* Ba2Cu3LiO6 (Fmmm): r2SCAN shifted to the HSE06 gap refractive index at 589 nm (along a) 2.26, refractive index at 589 nm (along b) 2.53, refractive index at 589 nm (along c) 2.51
* MgO5Sn2 (Cmcm): r2SCAN shifted to the HSE06 gap refractive index at 589 nm (along a) 1.83, refractive index at 589 nm (along b) 1.87, refractive index at 589 nm (along c) 1.86
* Cs3NaRe6(CN)6Se8 (Pmn21): r2SCAN shifted to the HSE06 gap refractive index at 589 nm (along a) 2.52, refractive index at 589 nm (along b) 2.53, refractive index at 589 nm (along c) 2.51
* BaNNbO2 (P4mm): r2SCAN shifted to the HSE06 gap refractive index at 589 nm (across c) 2.27, refractive index at 589 nm (along c) 2.52
* KCuRhBr6 (C2): r2SCAN+rVV10 shifted to the HSE06 gap refractive index at 589 nm (at 9° from c) 2.01, refractive index at 589 nm (nearly perpendicular to the bc plane) 2.30, refractive index at 589 nm (along b) 2.39
* C12H12BrNO5 (P2_1): r2SCAN+rVV10 shifted to the HSE06 gap refractive index at 589 nm (perpendicular to the ab plane) 1.68, refractive index at 589 nm (along b) 1.84, refractive index at 589 nm (along a) 2.20
* AgFRaTe (P4/nmm): r2SCAN+rVV10 shifted to the HSE06 gap refractive index at 589 nm (across c) 2.73, refractive index at 589 nm (along c) 2.53
* Er3PaS8Tl3 (R-3m): r2SCAN+rVV10 shifted to the HSE06 gap refractive index at 589 nm (across c) 2.57, refractive index at 589 nm (along c) 2.54
* CoMgO6Y2 (P2_1/c): r2SCAN+U shifted to the HSE06 gap refractive index at 589 nm (at 50° from a) 2.37, refractive index at 589 nm (at 15° from c) 2.39, refractive index at 589 nm (along b) 2.42
* Rb3AuO (P63/mmc): r2SCAN+rVV10 shifted to the HSE06 gap refractive index at 589 nm (across c) 2.45, refractive index at 589 nm (along c) 2.74
* C6H14Bi2I8N2O4S2 (P2_1): r2SCAN+rVV10 shifted to the HSE06 gap refractive index at 589 nm (at 19° from a) 2.32, refractive index at 589 nm (along b) 2.33, refractive index at 589 nm (at 22° from c) 2.39
* C20H18F8I2N4O2 (P-1): r2SCAN+rVV10 shifted to the HSE06 gap refractive index at 589 nm (at 57° from c) 1.56, refractive index at 589 nm (at 35° from a) 1.76, refractive index at 589 nm (at 26° from b) 1.94
* C32H26N2O4 (P-1): r2SCAN+rVV10 shifted to the HSE06 gap refractive index at 589 nm (at 12° from a) 1.43, refractive index at 589 nm (at 25° from b) 2.20, refractive index at 589 nm (at 4° from c) 2.41
* BiLiMo2O8 (I-4): r2SCAN shifted to the HSE06 gap+SOC refractive index at 589 nm (across c) 2.46, refractive index at 589 nm (along c) 2.34
* Ba3Bi2O (Pbam): r2SCAN+rVV10 shifted to the HSE06 gap refractive index at 589 nm (along a) 3.36, refractive index at 589 nm (along b) 3.47, refractive index at 589 nm (along c) 3.22
* BeCe2S4 (P2_1/m): r2SCAN shifted to the HSE06 gap refractive index at 589 nm (at 31° from b) 2.53, refractive index at 589 nm (at 29° from a) 2.58, refractive index at 589 nm (at 13° from c) 2.77
* clinopyroxene FeGe2NaO6: r2SCAN+U shifted to the HSE06 gap refractive index at 589 nm (nearly perpendicular to the ab plane) 1.84, refractive index at 589 nm (along b) 1.87, refractive index at 589 nm (at 6° from a) 1.91
* AcMo2O8Sr (I-4m2): r2SCAN+U shifted to the HSE06 gap refractive index at 589 nm (across c) 1.93, refractive index at 589 nm (along c) 2.05
* Au6MgPd (I4/mmm), -2.4% equibiaxial strain in (001): PBEsol (remark: doubtful: two programs disagree under PBEsol) refractive index at 589 nm 1.804, refractive index at 193 nm 1.518
* FeMn3O24P6Sn2 (P1): r2SCAN+U shifted to the HSE06 gap refractive index at 589 nm (at 56° from b) 0.99, refractive index at 589 nm (at 3° from a) 1.09, refractive index at 589 nm (at 43° from c) 1.80
* CeCl8CsPb2 (P2/m): r2SCAN+U shifted to the HSE06 gap refractive index at 589 nm (at 33° from c) 1.72, refractive index at 589 nm (at 33° from a) 1.77, refractive index at 589 nm (along b) 1.79
* BaCo4LuO7 (Cc): r2SCAN+U shifted to the HSE06 gap refractive index at 589 nm (at 14° from c) 2.32, refractive index at 589 nm (along b) 2.40, refractive index at 589 nm (at 14° from a) 2.68
* Cl8Fe2PdRb (C2/m): r2SCAN+U+rVV10 shifted to the HSE06 gap refractive index at 589 nm (along b) 0.28, refractive index at 589 nm (at 17° from c) 1.93, refractive index at 589 nm (at 39° from a) 2.22